Calculated properties

optB86b-vdW gives monoclinic CuO (C2/c) a unit cell volume of 87.52 Å³, a number of atoms in the cell of 8 and a volume per atom of 10.94 Å³.

r²SCAN+rVV10 gives AlNbIrTe5 (P63mc) a unit cell volume (16 atoms) of 441.3 Å³ and a volume per atom of 27.58 Å³.